Computed values

OFR2 run on wurtzite InN (P63mc) finished: cell volume V = 62.35 Å³, number of formula units Z = 2
rigid-ion Morse (force field) run on TiSiO4 (Pmc21) finished: cell volume V = 228.3 Å³, number of atoms in the cell = 12
DFT-PBEsol run on BaSrZrTiO6 (Pmmm) finished: cell volume V (10 atoms) = 132.6 Å³
DFT-PBEsol run on MgLa2O4 (Cmce) finished: cell volume V (Z = 4) = 378.8 Å³